Computed values

According to DFT-r2SCAN, Ti4NbPd3 (P4/mmm) has a bulk modulus of 150 GPa. At the DFT-r2SCAN level, Y2Cu2SnSi (yttrium copper tin silicide) (P-6m2) shows an electrons per atom (filled shells, Y 4d) of 2.1, a band centre from the Fermi level (filled shells, Y 4d) of -2.61 eV, an electrons per atom (filled shells, Cu 3d) of 9.7, a band centre from the Fermi level (filled shells, Cu 3d) of -3.46 eV, an electrons per atom (filled shells, Sn 5s) of 1.3 and a band centre from the Fermi level (filled shells, Sn 5s) of -8.07 eV. According to DFT-HSE06, Li3YPu2Te6 (lithium yttrium plutonium telluride) (C2/m) has a calculated band gap of 1.57 eV. At the r²SCAN+rVV10 with HSE06 band edges level, 1L-SnS/1L-HfSeS (remark: this method failed a lab check: barrier for holes) shows a hole barrier from the lower sheet into the upper of -0.825 eV. At the SCAN level, PbTaNO2 (P4mm) (on the lattice of CaTaNO2) (remark: doubtful) shows a mean electron mass of 0.60 electron masses. According to rVV10, C12H4Br4Se2S4 (P-1) (remark: doubtful: the gap is so narrow that the bands may be crossed or inverted) has a calculated band gap of 0.05 eV. According to DFT-HSE06, a random alloy of Mo0.487W0.513S2 (R3m) has a calculated band gap of 1.51 eV. According to DFT-r2SCAN, ScHf3N (scandium hafnium nitride) (Pmn2_1) has an elastic constant (C44) of 71.9 GPa, an elastic constant (C55) of 81.2 GPa and an elastic constant (C66) of 37.4 GPa. At the DFT-r2SCAN level, Y3Au2Si3 (yttrium gold silicide) (Cmcm) shows an electrons per atom (filled shells, Y 4d) of 2.2, a band centre from the Fermi level (filled shells, Y 4d) of -2.63 eV, an electrons per atom (filled shells, Au 5d) of 9.5, a band centre from the Fermi level (filled shells, Au 5d) of -5.76 eV, an electrons per atom (filled shells, Si 3p) of 3.1 and a band centre from the Fermi level (filled shells, Si 3p) of -3.30 eV. At the DFT-r2SCAN level, Ba8IrPt2 (C2/m) shows a resistivity times mean free path along worst axis of 47.6 ×10⁻¹⁶ Ω m². At the r²SCAN+rVV10 level, the interface between Nb(110) and Si-terminated La2SiO5(010) (remark: this method failed its lab check) shows a work of separation of 1.25 J/m², a work of adhesion (at most twice the metal's surface energy) of 1.25 J/m² and a contact angle of 120 degrees. According to MACE-MPA-0 (machine-learned potential), Fe at the Pt position in intermetallic Rh2PtNi (P4/mmm) (1 in 8) has a substitution energy of -0.04 eV. At the SevenNet-l3i5 (machine-learned potential) level, LaLuAg2Cu2Zn6 (Imm2) (-1.6% biaxial strain in the (010) plane) shows an energy relative to the unstrained cell of 3.509 meV/atom and a mean in-plane stress, positive in tension of -2.037 GPa. According to r²SCAN+rVV10, a-Al0.59Hf0.41O1.117N0.392 (remark: a learned potential made the glass) has a density of 6.407 g/cm³, a Young's modulus of 168.633 GPa, a mean coordination of the cations of 5.087, a mean bond length of 1.974 Å and a formation energy of -2.881 eV/atom. At the r²SCAN+rVV10 with HSE06 band edges level, Li at the In position in zinc blende indium phosphide (remark: further charges may be stable) shows a transition level above valence band (0/-1) of 0.04 eV, a transition level below conduction band (0/-1) of 1.37 eV, a transition level above valence band (-1/-2) of 0.18 eV and a transition level below conduction band (-1/-2) of 1.24 eV. According to r²SCAN with spin–orbit coupling, SrSnSe2 (Cm) (remark: The undoped crystal's own electrons and holes change the coefficient by 10 μV/K or more up to 10¹⁸ per cm³ at 600 K and up to 10¹⁹ at 900 K, and the second set's often at heavier doping and lower temperature too. Those values hang on the gap, and on giving electrons and holes the same relaxation time. r2SCAN usually makes a gap too narrow. HSE06 gives these bands a gap of 0.62 eV) has a undoped conductivity over relaxation time (third, 300 K) of 5.3e-05 ×10¹⁸ per Ω m s, a undoped conductivity over relaxation time (third, 600 K) of 0.018 ×10¹⁸ per Ω m s and a undoped conductivity over relaxation time (third, 900 K) of 0.15 ×10¹⁸ per Ω m s.